DFT results

At the PBE0 level, C on O's site next to a vacancy of O in monoclinic HfO2 [P21/c] (remark: C_O–v_O(+8) may not be converged; C_O–v_O(+6) may not be converged) shows a transition level above valence band (+8/+6) of 1.57 eV. At the r2SCAN with HSE06 band edges level, Ti on Al's site in CaAlSiO4F [C2/c] shows a transition level above valence band (+1/0) of 3.73 eV, a transition level below conduction band (+1/0) of 3.53 eV, a transition level above valence band (0/-1) of 5.97 eV, a transition level below conduction band (0/-1) of 1.29 eV, a transition level above valence band (-1/-2) of 7.09 eV and a transition level below conduction band (-1/-2) of 0.18 eV. At the r2SCAN shifted to the HSE06 gap level, ScCuS₂ [C2/m] shows a refractive index at long wavelengths of 2.86, an electronic permittivity of 8.19, a refractive index at 589 nm of 3.30, a birefringence at long wavelengths of 0.110, a birefringence at 589 nm of 0.233 and an onset of direct absorption at 1 per μm of 2.51 eV. According to DFT (r2SCAN), the AlFePr₂N₄(101̄) surface [P2₁/m] has a surface energy of 1.10 J/m2. At the DFT (r2SCAN) level, CoW [Pmma] (+1.5% biaxial strain in the (001) plane) shows a lowest optical phonon at the zone centre (negative if imaginary) of 62.65 cm⁻¹. According to DFT (r2SCAN), RhFeKS₃ [P2₁/m] has a nearest neighbours (Fe–S) of 2.26 Å, a nearest neighbours (Rh–S) of 2.36 Å and a nearest neighbours (K–S) of 3.15 Å. According to DFT (r2SCAN), Au₆Pd₁₂Hf [R3̄] has a states at Fermi level with spin-orbit coupling of 0.39 per eV per atom. At the hybrid DFT (HSE06) level, Al₃Co₂Fe [I4/mmm] shows a volume of 11.2 Å³/atom. According to r2SCAN+rVV10, the CaRb₄Br₆(112̄0) surface [R3̄c] (outermost layer 2 Rb, subsurface 2 Br, from the bulk band edges) has a surface electron affinity of 1.18 eV. According to LDA (VWN), Sn₄CoAuPd₂ [P3̄m1] has a density of states within about 0.2 eV of the Fermi level of 0.591 states/eV per atom. At the r2SCAN+rVV10 level, C₁₁H₁₉NO [P2₁] shows a mean Bader basin volume (C) of 9.0 Å³, a mean Bader basin volume (H) of 6.1 Å³, a mean Bader basin volume (O) of 16.0 Å³ and a mean Bader basin volume (N) of 13.3 Å³. At the HSE06+SOC level, IrBaP [P2₁3] shows a undoped Seebeck coefficient with scattering by density of states (300 K) of -11 μV/K, a undoped Seebeck coefficient with scattering by density of states (600 K) of -22 μV/K and a undoped Seebeck coefficient with scattering by density of states (900 K) of -35 μV/K. At the DFT (r2SCAN) level, the Al₅ZnZr₈(113) surface [Cmmm] shows a surface energy of 1.98 J/m2. According to DFT (r2SCAN), Pt₂Pd₃Fe [Cmmm] has a log moment slope with log volume of 0.36 and a hydrostatic bulk modulus of 214 GPa. According to r2SCAN+rVV10, Al₂FeSe₄ [P3̄m1] has a free path beyond which half of the heat is carried at 300 K by the Boltzmann equation in r2SCAN of 26.5 nm and a share of the heat-carrying phonons' scattering that is by four-phonon collisions at 300 K by the Boltzmann equation in r2SCAN of 12.5 %. At the r2SCAN+U level, orthorhombic lithium iron(II) chloride [Imma] shows a largest spin moment within a sphere of 3.61 μB and a best other order less best altermagnet of -4.4 meV per magnetic atom. At the hybrid DFT (HSE06) level, magnesium replacing mercury in ordered Cd₀.₅Hg₀.₅Te [P3m1] (1 in 9) shows a calculated widest gap near the Fermi level of 0.852 eV and a calculated gap between filled and empty levels of 0.852 eV. At the DFT (r2SCAN) level, In₅AuS₈ [F4̄3m] shows a rms displacement along one axis at 0 K (Au) of 0.053 Å, a rms displacement along one axis at 0 K (In) of 0.042 Å and a rms displacement along one axis at 0 K (S) of 0.052 Å. According to r2SCAN+D4, perovskite samarium chromite has a formation energy of -3.23 eV/atom. At the hybrid DFT (HSE06) level, AuCuPdTi [I4̄m2] shows a density of states within about 0.2 eV of the Fermi level of 0.319 states/eV per atom, a spin polarisation near the Fermi level of 20.32 % and a largest spin moment on one atom of 0.668 μB. According to RPA, on RPBE's structures, the (0001) surface of Ti6Ga2C [P-3m1] (sites: 2) has an adsorption energy of CO in the RPA of -2.26 eV. According to DFT-PBEsol, Zn₂CdS₃ [P3m1] (remark: without LO-TO splitting) has a highest zone-center phonon of 338 cm-1. At the DFT-PBEsol level, NaCaIrH6 [F-43m] shows a formation energy of -0.59 eV/atom. According to DFT-PBEsol, SnCa₃O₅ [I4/mcm] has a hole mass (harmonic mean over directions) of 1.889 m_e.